Simulation summary

AgAl3As2Te2 (space group P-4m2) by r2SCAN and r2SCAN+rVV10 (remark: signs depend on the cell's orientation) => Pockels coefficient (r51) -1.28 pm/V, Pockels coefficient (r13) -1.24 pm/V
ZnAl2Te3Se (space group P1) by r2SCAN and r2SCAN+rVV10 (remark: signs depend on the cell's orientation) => Pockels coefficient (r41) -2.94 pm/V, Pockels coefficient (r52) -2.92 pm/V, Pockels coefficient (r63) -2.82 pm/V, Pockels coefficient (r51) 0.56 pm/V, Pockels coefficient (r23) -0.49 pm/V, Pockels coefficient (r43) -0.49 pm/V
NbCa5N5 (space group Cm, #8) by DFT (r2SCAN) (remark: signs depend on the cell's orientation) => Pockels coefficient (r33) 6.63 pm/V, Pockels coefficient (r53) 2.49 pm/V, Pockels coefficient (r13) -2.30 pm/V, Pockels coefficient (r31) 1.78 pm/V, Pockels coefficient (r51) -1.53 pm/V, Pockels coefficient (r11) 1.38 pm/V
wurtzite-stannite ZnAg2GeS4 by DFT (r2SCAN) (remark: signs depend on the cell's orientation) => Pockels coefficient (r33) -3.83 pm/V, Pockels coefficient (r23) 2.09 pm/V, Pockels coefficient (r42) 1.51 pm/V, Pockels coefficient (r51) 1.19 pm/V, Pockels coefficient (r13) 0.60 pm/V
Ca4MgAl2Si3O14 (space group P1) by DFT (r2SCAN) (remark: signs depend on the cell's orientation) => Pockels coefficient (r52) -0.14 pm/V, Pockels coefficient (r51) 0.10 pm/V, Pockels coefficient (r13) 0.10 pm/V, Pockels coefficient (r32) -0.09 pm/V, Pockels coefficient (r22) 0.06 pm/V, Pockels coefficient (r61) -0.04 pm/V
Sn3CaS4 (space group Pm, #6) by r2SCAN and r2SCAN+rVV10 (remark: signs depend on the cell's orientation) => Pockels coefficient (r23) -2.98 pm/V, Pockels coefficient (r31) -2.04 pm/V, Pockels coefficient (r13) 0.85 pm/V, Pockels coefficient (r42) -0.07 pm/V
Zn2Si2As3P (space group C2, #5) by DFT (r2SCAN) (remark: signs depend on the cell's orientation) => Pockels coefficient (r61) -1.95 pm/V, Pockels coefficient (r12) -1.90 pm/V, Pockels coefficient (r43) 1.79 pm/V, Pockels coefficient (r32) 1.75 pm/V, Pockels coefficient (r41) 1.60 pm/V, Pockels coefficient (r63) 1.54 pm/V
SrCaMo2O8 (space group I-4m2) by DFT (r2SCAN) (remark: signs depend on the cell's orientation) => Pockels coefficient (r13) 1.14 pm/V, Pockels coefficient (r51) 0.46 pm/V